First-principles data

- trigonal Cr2NbN2 (#147): r2SCAN+rVV10 unit cell volume 169.7 Å³, number of formula units Z 3
- monoclinic LaY5As6 (#12): PET-MAD-S 1.6 (machine-learned potential) unit cell volume (24 atoms) 610.7 Å³
- orthorhombic InGaAl2N4 (#38): PET-OMAD-S (machine-learned potential) cell volume 190.3 Å³, number of formula units Z 2
- Ga27As26Se (F-43m): r²SCAN unit-cell volume (216 atoms) 4957 Å³
- CsKCa2Bi2 (P4mm): LDA+SOC cell volume V 238.5 Å³, number of formula units Z 1
- orthorhombic In5As3S3 (#25): SOGGA unit cell volume 306.2 Å³, number of atoms in the cell 11
- cubic ScRhCuSi (#216): OFR2 unit cell volume (16 atoms) 224.8 Å³, volume per atom 14.05 Å³
- trigonal InGeTaO6 (#149): r²SCAN unit cell volume 102.3 Å³, number of atoms in the cell 9
- ZrCoAs (Pnma): r²SCAN volume of the unit cell 180.8 Å³, number of formula units Z 4
- triclinic Sc17OsMo3O36 (#1): r2SCANh unit cell volume 639.5 Å³, number of formula units Z 1
- hcp Zn (P63/mmc): PBEsol volume of the conventional unit cell 28.52 Å³, number of atoms in the cell 2
- WPt3 (Pmmn): EAM (force field) volume of the conventional unit cell (Z = 2) 128.3 Å³
- orthorhombic MgCdZnTe3 (#44): HSE06 volume of the unit cell 391.7 Å³, number of formula units Z 2, volume per atom 32.64 Å³
- siderite (ferrous carbonate) (#167): LAK volume of the unit cell (hexagonal axes) 297.6 Å³, number of formula units Z 6, volume per atom 9.920 Å³
- orthorhombic ZnMn2N3 (#71): r²SCAN unit cell volume (12 atoms) 110.6 Å³
- cubic RhAsTe (#198): r²SCAN unit cell volume 238.8 Å³, number of formula units Z 4
- SiC (P63/mmc): vdW-DF2 unit cell volume (4 atoms) 64.56 Å³
- PdIn (Pm-3m): r²SCAN cell volume V 34.88 Å³, number of atoms in the cell 2
- ZnIn4Sb4S (R3m): rev-vdW-DF2 cell volume (hexagonal axes) 1008 Å³, number of formula units Z 3
- cubic SrPd3S4 (#223): r²SCAN unit cell volume (16 atoms) 306.7 Å³, volume per atom 19.17 Å³
- HfZrS4 (C2/m): MACE-MPA-0+D3(BJ) (machine-learned potential) unit cell volume (12 atoms) 261.5 Å³
- monoclinic SnGeSi8C10 (#6): GFN1-xTB (tight binding) cell volume (20 atoms) 231.1 Å³, volume per atom 11.55 Å³
- tetragonal Sc3In2N5 (#139): PBEsol unit cell volume (20 atoms) 234.6 Å³
- orthorhombic Mn3Cr2S8 (#44): r2SCAN+rVV10 unit cell volume 482.6 Å³, number of atoms in the cell 26